formula & space group & system & method & vacancy-mediated K migration barrier (MLIP) [eV] & E_m(V_K) for 3D percolation (MLIP) [eV] \\
\hline
KTaO3 & Ima2 & ion: K, by: vacancy & the learned potential PET-MAD (on structures that it relaxed and DFT didn't) & 0.49 & 0.51 \\